When the (11-20) surface of Ti4ZnGeC2 (P-6m2) (6.1 Å film) is calculated with DFT (PBEsol), the electronic density of states near the Fermi level (within about 0.2 eV) is 0.763 states/eV per atom.

When Rb2PaS3 (C2/m) is calculated with r2SCAN+rVV10 shifted to the HSE06 gap, the zero-frequency electronic refractive index is 2.02, the high-frequency relative permittivity is 4.10, the index of refraction n for 589 nm light is 2.10, the long-wavelength birefringence is 0.069, the refractive-index anisotropy at 589 nm is 0.079 and the energy at which direct absorption first reaches 1 per micrometre is 2.75 eV.

We ran hybrid DFT (HSE06) on SmCuW2O8 (P-1) (remark: 4f levels left out) and found that its calculated Eg is 2.60 eV.

We ran DFT (r2SCAN) on VW3Mo2 (Cmmm) and found that its density of states at the Fermi energy including spin-orbit interaction is 0.45 per eV per atom.

When Ga4GeSb2Te (Fmm2) (Fmm2 order) is calculated with DFT (r2SCAN), the electron band mass is 0.03 m₀.

When TaRu2Al (Fm-3m) (on the lattice of TaCo2Al) is calculated with r2SCAN+SOC, the electronic density of states near the Fermi level (within about 0.2 eV) is 0.033 states/eV per atom.

When the (110) facet of Zr2TaW2C3 (I4/mmm) is calculated with DFT (r2SCAN), the E_surf is 2.19 J m⁻².

When FeCoNi3Pt3 (C2/m) is calculated with PBEsol+DMFT, the largest screened d-shell local moment in the paramagnetic phase is 2.875 μ_B and the largest instantaneous d-shell magnetic moment is 3.039 μ_B.

When BaHfP2O8 (P-3m1) is calculated with HSE06+BSE, the binding energy of the lowest Q = 0 exciton is 1.272 eV, the photon energy of the first optically allowed exciton resonance is 5.449 eV and the 589 nm refractive index with excitonic contributions included is 1.738.

We ran DFT (r2SCAN) on Mg3WN4 (Pmn2_1) (remark: signs depend on the cell's orientation) and found that its ionic contribution to the electro-optic coefficient r13 is 0.02 pm/V, its ionic contribution to the electro-optic coefficient r51 is 0.01 pm/V, its ionic contribution to the electro-optic coefficient r33 is -0.79 pm/V, its ionic contribution to the electro-optic coefficient r42 is 0.15 pm/V and its ionic contribution to the electro-optic coefficient r23 is 0.30 pm/V.

When Na3ErI6 (C2) is calculated with r2SCAN+rVV10, the shear modulus μ is 8 GPa and the elastic modulus is 21 GPa.

When SrAsS3 (P1) is calculated with r2SCAN+rVV10, the ΔHf is -1.01 eV atom⁻¹.

We ran PBEsol+U on Ca3HfMn2O9 (P-3m1) and found that its magnetic moment is 0.00 μB/atom.

We ran hybrid DFT (HSE06) on Cl replacing C in MgHf2C (R3m) (1 in 7) and found that its substitutional energy is 1.84 eV.

When HgGaCl3 (P2_1) is calculated with r2SCAN+rVV10, the Pugh's ratio B/G is 1.82, the compressional wave velocity is 2.36 km/s, the S-wave velocity VS is 1.33 km/s, the Debye sound velocity vD is 1.48 km/s, the Debye temperature is 150 K and the minimum lattice contribution to the thermal conductivity is 0.32 W/m-K.

We ran DFT (r2SCAN) on Zn8Si (I4/mmm) and found that its mean atoms-in-molecules (AIM) basin volume for Zn is 14.0 Å3 and its mean atoms-in-molecules (AIM) basin volume for Si is 17.9 Å3.

When an ErAu/ZnO(10-10) stack is calculated with r2SCAN with HSE06 band edges (remark: this method failed its lab check; 4f levels left out), the n-type barrier height is -0.38 eV and the p-type barrier height is 2.87 eV.

We ran r2SCAN+rVV10 on a cubic In2O3(100)/tetragonal NaMgAs(001) stack and found that its work of interfacial separation is 1.39 J m⁻², its shortest interatomic distance across the interface is 2.01 angstrom and its interfacial dipole energy is 2.21 eV.

When MgNiCuZn (F-43m) is calculated with DFT (r2SCAN), the average partial charge on magnesium by Bader partitioning is 1.58 e, the average partial charge on nickel by Bader partitioning is -0.82 e, the average partial charge on copper by Bader partitioning is -0.65 e and the average partial charge on zinc by Bader partitioning is -0.12 e.

We ran r2SCAN+rVV10 on CaBi2Cu2O4Te2 (I4/mmm) and found that its wavelength of the dip in reflectivity is 600 nm and its reflectivity at the bottom of the spectral dip is 7 %.

We ran DFT (PBEsol) on Mg2RhPt2 (I4/mmm) and found that its ΔHf is -0.43 eV atom⁻¹.

When Mg2MnSbO6 (P1) is calculated with r2SCAN+U, the bulk elastic modulus is 168 GPa.

When ZrTa3Si2 (Fmm2) is calculated with PBEsol+SOC, the calculated Eg is 0.00 eV.

We ran r2SCAN+U+rVV10 on PbMn3Br8 (R-3m) and found that its mean atomic volume is 29.2 Å³ per atom.